DFT results

| Compound | Space group | Method | Unit cell volume (28 atoms) [Å³] |
|---|---|---|---|
| FeBiGaO4 | Imma | PBE+U | 375.2 |